Computed values

crystal  space group  system  theory  remark  result
C9H10ClNO3S  P-1  -  r²SCAN+rVV10  -  energy separation ΔE to the next valence band 0.21 eV
Cd3HgS3Te  Pc  -  GGA-PBEsol  -  speed of sound (longitudinal, polycrystalline) 3.593 km s⁻¹; aggregate shear-wave velocity V_S 1.638 km s⁻¹; Debye temperature (elastic) 183.4 K
C10H24Cu2N4O8  P-1  -  HSE12s  not the ground state  largest single-site spin moment (m_max) 0.788 μB
Al2SiS  I-42d  free holes  r²SCAN+SOC  -  largest ratio of power factor to scattering time at 300 K 32 ×10¹⁰ W/(m K² s); largest ratio of power factor to scattering time at 600 K 71 ×10¹⁰ W/(m K² s); largest ratio of power factor to scattering time at 900 K 92 ×10¹⁰ W/(m K² s)
Mg2MnVN4  Pmn21  -  r²SCAN  -  second-order elastic constant C44 71.9 GPa; second-order elastic constant C55 75.4 GPa; second-order elastic constant C66 44.1 GPa
Zr2TaNi  P4/mmm  -  r²SCAN  -  abs. cross section per particle volume (small sphere in water, 400–700 nm) 15 μm²/μm³; abs. cross section per particle volume (small sphere in water, 700–1350 nm) 3.0 μm²/μm³
Ba4La3F17  P1  Mg-for-La substitution, position 1a, x/a = 0.34, y/b = 0.21, z/c = 0.91  HSE06  -  (+/0) thermodynamic transition level above the valence band edge 0.13 eV; (+/0) thermodynamic transition level below the conduction band edge 8.15 eV; (0/−) thermodynamic transition level above the valence band edge 0.93 eV; (0/−) thermodynamic transition level below the conduction band edge 7.34 eV
Cu5AgAu2  Pbam  -  r²SCAN  -  optical reflectivity R at 450 nm 53 %; optical reflectivity R at 550 nm 64 %; optical reflectivity R at 633 nm 72 %; optical reflectivity R at 650 nm 75 %
EuNi5In  R-3m  151Eu Mössbauer spectrum  r²SCAN  -  average Mössbauer isomer shift (IS) referenced to EuF3 -3.8 mm/s
La4GaTe3  P2/c  -  r²SCAN+rVV10  -  compression modulus 55 GPa
CdIn4As4S  R3m  electrons  r²SCAN+SOC  The undoped crystal's own electrons and holes change the coefficient by 10 μV/K or more up to 10¹⁸ per cm³ at 600 K and up to 10¹⁸ at 900 K, and the second set's often at heavier doping and lower temperature too. Those values hang on the gap, and on giving electrons and holes the same relaxation time. r2SCAN usually makes a gap too narrow. HSE06 gives these bands a gap of 0.39 eV  largest ratio of power factor to scattering time at 300 K 0.56 ×10¹⁰ W/(m K² s); largest ratio of power factor to scattering time at 600 K 1.8 ×10¹⁰ W/(m K² s); largest ratio of power factor to scattering time at 900 K 3.5 ×10¹⁰ W/(m K² s)
Ca2NiSi2  C2/m  -  r²SCAN  -  Drude plasma frequency 3.57 eV; r.m.s. Fermi speed 4.29 ×10⁵ m/s; product of resistivity and mean free path 17.9 ×10⁻¹⁶ Ω m²; minimum plasma frequency 2.34 eV; maximum plasma frequency 4.64 eV; figure of merit ρλ along the optimal transport axis 11.2 ×10⁻¹⁶ Ω m²
SnI3Cl  P21  -  r²SCAN+rVV10  -  average volume per atom 43.5 Å^3/atom
CaMg4Au2(001) surface  P42/mnm  11.1 Å thick layer  r²SCAN  doubtful  near-Fermi-level density of states (DOS, window half-width ≈ 0.2 eV) 0.437 states/eV per atom
PdAl3(100) surface  Pnma  10.1 Å thick layer  HSE06  doubtful: the cells may differ in a second way, such as a distortion that only some of them made, so their differences needn't come from the stated change  near-Fermi-level density of states (DOS, window half-width ≈ 0.2 eV) 0.287 states/eV per atom
BaHI3O9  P21/c  interstitial H  r²SCAN with HSE06 band edges  -  (+/−) thermodynamic transition level above the valence band edge 2.92 eV; (+/−) thermodynamic transition level below the conduction band edge 1.82 eV
ZrOs2  P63/mmc  -  r²SCAN  -  CIELAB lightness L* 83; CIELAB a* 0.00; CIELAB b* 3; chroma C* 3
vacancy-ordered double perovskite cesium hexachlorotechnetate(IV)  -  for T = 300 K  r²SCAN+rVV10  -  median mean free path (MFP) of heat-conducting phonons 15 nm; median v_g (heat carriers) 1.5 km s⁻¹; median relaxation time of heat-carrying phonons 7.6 ps
Ca4PBr5  C2/m  -  GGA-PBEsol  -  lowest optical-branch frequency at the BZ center (negative for an imaginary mode) 41.98 cm^-1; mean electronic dielectric constant ε_∞ 4.031; direction-averaged n(0) 2.008
Mg4PdSn3  P4/mmm  -  r²SCAN  -  ε″ (interband, 0.5 eV) 97; ε″ (interband, 0.75 eV) 53; ε″ (interband, 1 eV) 35; ε″ (interband, 1.25 eV) 36; ε″ (interband, 1.5 eV) 28; ε″ (interband, 2 eV) 10
Sr2Bi3  Immm  -  r²SCAN+rVV10  -  second-order elastic constant C44 10.9 GPa; second-order elastic constant C55 26.6 GPa; second-order elastic constant C66 19.0 GPa
Hf5Ge3  P63/mcm  -  GGA-PBEsol  -  near-Fermi-level density of states (DOS, window half-width ≈ 0.4 eV) 0.491 states/eV per atom
FeSnIrO6  P-31c  -  r²SCAN+U  -  PDOS(E_F) of iron 3d orbitals per eV per atom of Fe 0.020; PDOS(E_F) of tin 5s orbitals per eV per atom of Sn 0.040; PDOS(E_F) of tin 5p orbitals per eV per atom of Sn 0.021; PDOS(E_F) of iridium 5d orbitals per eV per atom of Ir 1.20; PDOS(E_F) of oxygen 2p orbitals per eV per atom of O 0.15
SrNb3S6  P63/mcm  -  r²SCAN  -  calculated band gap 0.00 eV